Calculations on SrC8 [Fddd] with r²SCAN yield a light transmittance τv of a 10 nm layer of 75 %, an energy width ΔE of the hyperbolic window of 0.87 eV and a ⟨ε2^inter⟩ (800–2500 nm) of 9.0.
Calculations on FrIrO3 [P63/mmc] with r²SCAN yield a light transmittance τv of a 10 nm layer of 87 %, an energy width ΔE of the hyperbolic window of 1.64 eV and a ⟨ε2^inter⟩ (800–2500 nm) of 0.09.
With r2SCAN+rVV10, we obtain for Ba2AuS3 [Immm] a light transmittance τv of a 10 nm layer of 83 %, an energy width ΔE of the hyperbolic window of 1.42 eV and a ⟨ε2^inter⟩ (800–2500 nm) of 0.01.
With r²SCAN, we obtain for BaMg2Pt3 [P6/mmm] a light transmittance τv of a 10 nm layer of 37 %, an energy width ΔE of the hyperbolic window of 0.00 eV and a ⟨ε2^inter⟩ (800–2500 nm) of 26.
With r2SCAN+rVV10, we obtain for Sr2IrC [Immm] a light transmittance τv of a 10 nm layer of 61 %, an energy width ΔE of the hyperbolic window of 0.23 eV and a ⟨ε2^inter⟩ (800–2500 nm) of 9.5.
Calculations on Bi5Sb2O12 [C2/m] with r²SCAN yield a light transmittance τv of a 10 nm layer of 86 %, an energy width ΔE of the hyperbolic window of 0.35 eV and a ⟨ε2^inter⟩ (800–2500 nm) of 2.7.